Formula & Space group & Theory & Unit cell volume [Å³] & Number of formula units Z \\
\hline
orthorhombic magnesium cadmium zinc oxide MgCdZn2O4 & Amm2, No. 38 & r2SCAN+rVV10 & 212.5 & 2 \\